Computed values

| crystal | space group | theory | real part ε_1 of the complex permittivity for 633 nm light | optical dielectric constant (imaginary part, 633 nm) |
|---|---|---|---|---|
| Mn6RuIr | P4/m | r2SCAN | 6.5 | 31 |
| Pd8Sn2Bi | Immm | r2SCAN | -8.2 | 19 |
| HfPtAu | P4/nmm | r2SCAN | 13 | 9.7 |
| NiPd3Se4 | P4_2/m | r2SCAN | 7.9 | 18 |
| TiTeS | P3m1 | r²SCAN+rVV10 | 5.9 | 8.7 |
| NbPd9Cu2 | P4/mmm | r2SCAN | -9.0 | 27 |
| SrMg6In6 | Immm | r2SCAN | -22 | 30 |
| Pd12Cu3Ag | P4/mmm | r2SCAN | -13 | 18 |
| Sr2PtAl | Amm2 | r2SCAN | -5.2 | 9.2 |
| La2Ni4GeSi3 | P-4m2 | r2SCAN | 0.07 | 12 |
| TiTa4Nb | P-3m1 | r2SCAN | -5.3 | 8.0 |
| Ti3Si | P63/mmc | r2SCAN | 1.9 | 27 |
| Pt2Cu2ZnGa2 | C2/m | r2SCAN | -6.8 | 15 |
| MgGa5 | P-62m | r2SCAN | -56 | 16 |
| YMnRu | Imma | r2SCAN | -3.6 | 22 |
| Ba3Pd2Zn4 | C2/m | r2SCAN | -6.4 | 13 |